DFT results

Boltzmann equation in r²SCAN+U run on double perovskite Sr₂CuTeO₆ (remark: without scattering by spins) finished: ratio of the lattice thermal conductivity in r2SCAN+U at 300 K in the best direction to that in the worst = 1.27, lattice thermal conductivity in r2SCAN+U at 300 K in the worst direction = 2.44 W/(m K), mean lattice thermal conductivity at 300 K by the Boltzmann equation in r2SCAN+U = 2.88 W/(m K)